Simulation summary

Crystal & Space group & Case & Theory & Remark & Result & expt. \\
\hline
tetragonal ordered Ag2Te0.5Se2.5 & I4/m & - & SevenNet-l3i5 (machine-learned potential) & - & elastic stiffness c44 10.31 GPa; Poisson's ratio (Voigt–Reuss–Hill average) 0.384; polycrystalline P-wave velocity 3.336 km s⁻¹; aggregate shear-wave velocity V_S 1.449 km s⁻¹; elastic-constant Debye temperature T_D 172.0 K & - \\
rhombohedral La2Ir3Ga & R-3m & - & PET-OMat-S (machine-learned potential) & - & elastic stiffness c44 17.27 GPa; Poisson's ratio (Voigt–Reuss–Hill average) 0.369; polycrystalline P-wave velocity 3.852 km s⁻¹; aggregate shear-wave velocity V_S 1.753 km s⁻¹; elastic-constant Debye temperature T_D 218.9 K & - \\
rhombohedral YCd2AsO6 & R3 & - & SevenNet-l3i5+D3(BJ) (machine-learned potential) & - & elastic stiffness c44 71.23 GPa; Poisson's ratio (Voigt–Reuss–Hill average) 0.317; polycrystalline P-wave velocity 6.097 km s⁻¹; aggregate shear-wave velocity V_S 3.159 km s⁻¹; elastic-constant Debye temperature T_D 454.1 K & - \\
LaY4Ag & P4/mmm & - & MACE-MPA-0 (machine-learned potential) & - & elastic stiffness c44 28.10 GPa; Poisson's ratio (Voigt–Reuss–Hill average) 0.283; polycrystalline P-wave velocity 3.533 km s⁻¹; aggregate shear-wave velocity V_S 1.942 km s⁻¹; elastic-constant Debye temperature T_D 205.8 K & - \\
tetragonal Hf3TaCu4 & P4/mmm & - & MACE-MPA-0 (machine-learned potential) & - & elastic stiffness c44 69.54 GPa; Poisson's ratio (Voigt–Reuss–Hill average) 0.382 & - \\
ZnAg3 & Pm-3m & - & vdW-DF-cx & - & elastic stiffness c44 61.64 GPa; Poisson's ratio (Voigt–Reuss–Hill average) 0.361; polycrystalline P-wave velocity 4.025 km s⁻¹; aggregate shear-wave velocity V_S 1.878 km s⁻¹; elastic-constant Debye temperature T_D 248.8 K & - \\
trigonal GaBP2 & P3m1 & - & PBEsol & - & elastic stiffness c44 62.45 GPa; Poisson's ratio (Voigt–Reuss–Hill average) 0.229; Vickers hardness H_V from an empirical formula 10.94 GPa; polycrystalline P-wave velocity 7.372 km s⁻¹; aggregate shear-wave velocity V_S 4.369 km s⁻¹; elastic-constant Debye temperature T_D 576.8 K & - \\
KWOsO6 & P312 & - & PET-OMat-S (machine-learned potential) & - & elastic stiffness c44 13.52 GPa; Poisson's ratio (Voigt–Reuss–Hill average) 0.280; polycrystalline P-wave velocity 3.640 km s⁻¹; aggregate shear-wave velocity V_S 2.014 km s⁻¹; elastic-constant Debye temperature T_D 263.8 K & - \\
rhombohedral SnHgSe2 & R3m & - & PBEsol & - & elastic stiffness c44 3.01 GPa; Poisson's ratio (Voigt–Reuss–Hill average) 0.414 & - \\
scheelite-type YVO4 & - & - & PET-OMAD-S (machine-learned potential) & - & elastic stiffness c44 61.51 GPa; Poisson's ratio (Voigt–Reuss–Hill average) 0.317; polycrystalline P-wave velocity 6.933 km s⁻¹; aggregate shear-wave velocity V_S 3.589 km s⁻¹; elastic-constant Debye temperature T_D 528.5 K & YVO4 (I41/amd): Poisson's ratio = 0.33 (single crystal, Nd-doped) \\
In4AuCu & I422 & - & PET-MAD-S 1.6 (machine-learned potential) & - & elastic stiffness c44 8.76 GPa; Poisson's ratio (Voigt–Reuss–Hill average) 0.385; polycrystalline P-wave velocity 2.914 km s⁻¹; aggregate shear-wave velocity V_S 1.261 km s⁻¹; elastic-constant Debye temperature T_D 153.9 K & - \\
Zr4Ge2CN & P-3m1 & - & PET-OMat-S (machine-learned potential) & - & elastic stiffness c44 100.8 GPa; Poisson's ratio (Voigt–Reuss–Hill average) 0.280; polycrystalline P-wave velocity 6.007 km s⁻¹; aggregate shear-wave velocity V_S 3.320 km s⁻¹; elastic-constant Debye temperature T_D 434.4 K & - \\
trigonal Ga3B3As4Sb2 & P3m1 & - & PBEsol & - & elastic stiffness c44 45.37 GPa; Poisson's ratio (Voigt–Reuss–Hill average) 0.252; Vickers hardness H_V from an empirical formula 7.341 GPa; polycrystalline P-wave velocity 5.131 km s⁻¹; aggregate shear-wave velocity V_S 2.956 km s⁻¹; elastic-constant Debye temperature T_D 362.9 K & - \\
rhombohedral TiNbP2 & R3m & - & MACE-MPA-0 (machine-learned potential) & - & elastic stiffness c44 130.6 GPa; Poisson's ratio (Voigt–Reuss–Hill average) 0.224; polycrystalline P-wave velocity 6.980 km s⁻¹; aggregate shear-wave velocity V_S 4.162 km s⁻¹; elastic-constant Debye temperature T_D 551.7 K & - \\
rhombohedral PbZrO3 & R3c & - & PBEsol & - & elastic stiffness c44 48.79 GPa; highest Γ-point phonon frequency of the simulation cell 772.0 cm^-1; Poisson's ratio (Voigt–Reuss–Hill average) 0.293; polycrystalline P-wave velocity 4.778 km s⁻¹; aggregate shear-wave velocity V_S 2.587 km s⁻¹; elastic-constant Debye temperature T_D 354.8 K & - \\
rhombohedral BaSnTe2 & R-3m & - & PET-MAD-S 1.6 (machine-learned potential) & - & elastic stiffness c44 31.75 GPa; Poisson's ratio (Voigt–Reuss–Hill average) 0.257; polycrystalline P-wave velocity 3.334 km s⁻¹; aggregate shear-wave velocity V_S 1.907 km s⁻¹; elastic-constant Debye temperature T_D 187.4 K & - \\
trigonal HfTi2Zn3 & P-3m1 & - & PET-OMat-S (machine-learned potential) & - & elastic stiffness c44 42.45 GPa; Poisson's ratio (Voigt–Reuss–Hill average) 0.311; polycrystalline P-wave velocity 4.749 km s⁻¹; aggregate shear-wave velocity V_S 2.488 km s⁻¹; elastic-constant Debye temperature T_D 325.9 K & - \\
hexagonal TlIrS2 & P63/mmc & - & r²SCAN & - & elastic stiffness c44 19.47 GPa; Poisson's ratio (Voigt–Reuss–Hill average) 0.328; polycrystalline P-wave velocity 3.546 km s⁻¹; aggregate shear-wave velocity V_S 1.796 km s⁻¹; elastic-constant Debye temperature T_D 219.1 K & - \\
tetragonal K2ZnSiS4 & I-4 & - & PET-OMAD-S (machine-learned potential) & - & elastic stiffness c44 15.34 GPa; Poisson's ratio (Voigt–Reuss–Hill average) 0.335; polycrystalline P-wave velocity 4.304 km s⁻¹; aggregate shear-wave velocity V_S 2.142 km s⁻¹; elastic-constant Debye temperature T_D 248.3 K & - \\
ScTaP2 & R-3m & - & MACE-MPA-0 (machine-learned potential) & - & elastic stiffness c44 124.7 GPa; Poisson's ratio (Voigt–Reuss–Hill average) 0.203; polycrystalline P-wave velocity 5.788 km s⁻¹; aggregate shear-wave velocity V_S 3.533 km s⁻¹; elastic-constant Debye temperature T_D 454.5 K & - \\
NaLaLi2Cl6 & R3 & - & HSE06 & - & elastic stiffness c44 7.80 GPa; highest Γ-point phonon frequency of the simulation cell 264.2 cm^-1; Poisson's ratio (Voigt–Reuss–Hill average) 0.288; polycrystalline P-wave velocity 3.354 km s⁻¹; aggregate shear-wave velocity V_S 1.830 km s⁻¹; elastic-constant Debye temperature T_D 209.3 K & - \\
ScIrZn2 & I4/mmm & - & PET-OMAD-S (machine-learned potential) & - & elastic stiffness c44 102.5 GPa; Poisson's ratio (Voigt–Reuss–Hill average) 0.311; polycrystalline P-wave velocity 4.668 km s⁻¹; aggregate shear-wave velocity V_S 2.446 km s⁻¹; elastic-constant Debye temperature T_D 331.6 K & - \\
tetragonal PdFe4Co4Ni & P4mm & - & SevenNet-l3i5 (machine-learned potential) & - & elastic stiffness c44 103.7 GPa; Poisson's ratio (Voigt–Reuss–Hill average) 0.368; polycrystalline P-wave velocity 5.714 km s⁻¹; aggregate shear-wave velocity V_S 2.614 km s⁻¹; elastic-constant Debye temperature T_D 382.9 K & - \\
tetragonal InGa2As2Sb & I-4m2 & - & PBEsol & - & elastic stiffness c44 40.85 GPa; Poisson's ratio (Voigt–Reuss–Hill average) 0.267; Vickers hardness H_V from an empirical formula 4.792 GPa; polycrystalline P-wave velocity 4.258 km s⁻¹; aggregate shear-wave velocity V_S 2.400 km s⁻¹; elastic-constant Debye temperature T_D 266.9 K & - \\
infinite-layer YNiO2 & P4/mmm & - & HSE06 & doubtful & elastic stiffness c44 25.63 GPa; maximum local spin moment 0.964 Bohr magnetons; Poisson's ratio (Voigt–Reuss–Hill average) 0.322; polycrystalline P-wave velocity 6.268 km s⁻¹; aggregate shear-wave velocity V_S 3.211 km s⁻¹; elastic-constant Debye temperature T_D 473.2 K & - \\
hexagonal Sc3AuGa3Ge2 & P-62m & lattice parameters set to Sc3NiGa3Ge2 values & MACE-MPA-0 (machine-learned potential) & - & elastic stiffness c44 74.25 GPa; Poisson's ratio (Voigt–Reuss–Hill average) 0.347; polycrystalline P-wave velocity 5.316 km s⁻¹; aggregate shear-wave velocity V_S 2.571 km s⁻¹; elastic-constant Debye temperature T_D 333.9 K & - \\
rhombohedral Co2IrAl4 & R-3m & lattice parameters set to Co2NiAl4 values & MACE-MPA-0 (machine-learned potential) & - & elastic stiffness c44 99.79 GPa; Poisson's ratio (Voigt–Reuss–Hill average) 0.284; polycrystalline P-wave velocity 6.864 km s⁻¹; aggregate shear-wave velocity V_S 3.772 km s⁻¹; elastic-constant Debye temperature T_D 533.7 K & - \\
tetragonal Y2VAsO8 & I-4m2 & - & PBEsol & - & elastic stiffness c44 53.60 GPa; Poisson's ratio (Voigt–Reuss–Hill average) 0.327; polycrystalline P-wave velocity 6.775 km s⁻¹; aggregate shear-wave velocity V_S 3.437 km s⁻¹; elastic-constant Debye temperature T_D 486.1 K & - \\
rhombohedral In8PAs3Sb4 & R3m & - & PBEsol & - & elastic stiffness c44 20.29 GPa; Poisson's ratio (Voigt–Reuss–Hill average) 0.293; Vickers hardness H_V from an empirical formula 3.532 GPa; polycrystalline P-wave velocity 3.791 km s⁻¹; aggregate shear-wave velocity V_S 2.050 km s⁻¹; elastic-constant Debye temperature T_D 216.9 K & - \\
tetragonal Co2WGe2 & I4/mmm & - & PET-OMat-S (machine-learned potential) & - & elastic stiffness c44 21.87 GPa; Poisson's ratio (Voigt–Reuss–Hill average) 0.413 & - \\
FeCoAl2 & Fm-3m & at 15 GPa & r²SCAN & - & elastic stiffness c44 192.3 GPa; Poisson's ratio (Voigt–Reuss–Hill average) 0.233; polycrystalline P-wave velocity 8.587 km s⁻¹; aggregate shear-wave velocity V_S 5.068 km s⁻¹; elastic-constant Debye temperature T_D 760.7 K & - \\
hexagonal NbC & P-6m2 & - & MACE-MPA-0 (machine-learned potential) & - & elastic stiffness c44 48.58 GPa; Poisson's ratio (Voigt–Reuss–Hill average) 0.389 & NbC (cubic, Fm-3m): Poisson's ratio = 0.22 (293 K) \\